Computed values

Crystal, Symmetry, Theory, Result
rhombohedral Mg₂Co₃Sb, No. 166, r²SCAN, "relative change in magnetic moment per unit volumetric strain, (dM/M)/(dV/V) 0.78; bulk modulus under hydrostatic loading 103 GPa"
rhombohedral Hf₂Fe₃Ge, No. 166, r²SCAN, "relative change in magnetic moment per unit volumetric strain, (dM/M)/(dV/V) 1.62; bulk modulus under hydrostatic loading 156 GPa"
monoclinic Nb₂VS₆, No. 12, r2SCAN+rVV10, "relative change in magnetic moment per unit volumetric strain, (dM/M)/(dV/V) 1.22"
tetragonal Sc₂Mg₂Co, No. 139, r²SCAN, "relative change in magnetic moment per unit volumetric strain, (dM/M)/(dV/V) 0.70; bulk modulus under hydrostatic loading 58.6 GPa"